[r2SCAN+rVV10] MgSb4Se7 in P-3m1: average volume per atom = 26.2 Å^3/atom
[r²SCAN] ordered AlP0.6Sb0.4 in Imm2, orthorhombic: average volume per atom = 23.7 Å^3/atom
[r²SCAN] LaTeCl in P4/nmm, tetragonal: average volume per atom = 28.8 Å^3/atom
[r²SCAN] Rh6IrPt5 in Immm, orthorhombic: average volume per atom = 14.4 Å^3/atom
[HSE12] PdAuIn2 in P-3m1, trigonal: average volume per atom = 21.4 Å^3/atom
[r²SCAN] Sc2Mg2AgAu2Zn in P-4m2, tetragonal: average volume per atom = 18.2 Å^3/atom
[r²SCAN] Mo12FeSi3 in Pmmm: average volume per atom = 14.6 Å^3/atom
[r²SCAN] MgCdZnSe3 in P63mc, hexagonal, at 6 GPa: average volume per atom = 23.7 Å^3/atom